Simulation summary

RbInO2 (I-42d, no. 122) by r²SCAN => magnetic moment per formula unit 0.00 μB
Ni5(Se2O5)2(HSeO3)2Cl4 (C2/c, no. 15) by r²SCAN+U => magnetic moment per formula unit 2.00 μB
Ti4Pd3Zn2 (P-3m1, no. 164) by r²SCAN => magnetic moment per formula unit 1.67 μB
Sr2NpVO6 (P21/c, no. 14) by r²SCAN+U => magnetic moment per formula unit 4.0 μB
NaCl-type ErP by r²SCAN (remark: 4f moments left out) => magnetic moment per formula unit 0.00 μB
K2MnFeF8 (P21/c, no. 14) by r²SCAN (remark: another spin order may be lower) => magnetic moment per formula unit 1.00 μB
K3CuO3 (P63/m, no. 176) by r²SCAN (remark: the magnetic order is undecided) => magnetic moment per formula unit 2.00 μB
LiTaO2F2 (P4/nmm, no. 129) by r²SCAN+rVV10 => magnetic moment per formula unit 0.00 μB